Compound  Space group  Functional  Remark  Cell volume V [Å³]  Number of atoms in the cell
C15H10O2  P-1  r²SCAN+D3(BJ)  doubtful: the cell isn't fully relaxed  499.2  54